Simulation summary

NaRh4SbAs2 (P4/mmm, No. 123) by r2SCAN => G-modulus 54 GPa, E-modulus 140 GPa
K2TeCl2F4 (I4/mmm, No. 139) by r2SCAN+rVV10 => G-modulus 5 GPa, E-modulus 13 GPa
B2O3 (boron oxide) (P21/m, No. 11) by r2SCAN+rVV10 => G-modulus 30 GPa, E-modulus 71 GPa; vs experiment: B2O3 (amorphous, glass): shear modulus 6.7 GPa (ultrasonic), Young's modulus 17.4 GPa (ultrasonic)
BaV3S6I2 (P321, No. 150) by r2SCAN+rVV10 => G-modulus 11 GPa, E-modulus 29 GPa
ScIr3Al2 (P-3m1, No. 164) by r2SCAN => G-modulus 120.3 GPa, E-modulus 306 GPa
RbCeSe2 (R-3m, No. 166) by r2SCAN+rVV10 => G-modulus 22 GPa, E-modulus 54 GPa
Ag4AuSbTe4 (Cmc21, No. 36) by r2SCAN+rVV10 => G-modulus 13 GPa, E-modulus 35 GPa
LuCo2B2 (I4/mmm) by r2SCAN => G-modulus 127.4 GPa, E-modulus 299 GPa
CsCeCdSe3 (Cmcm, No. 63) by r2SCAN => G-modulus 13 GPa, E-modulus 32 GPa
NdMg (Pm-3m, No. 221) by PBE => G-modulus 23 GPa, E-modulus 58 GPa
Na2HgCl4 (Imma) by r2SCAN => G-modulus 8.3 GPa, E-modulus 22 GPa
LiBC (lithium borocarbide) (P63/mmc, No. 194) by PBE => G-modulus 130.1 GPa, E-modulus 304 GPa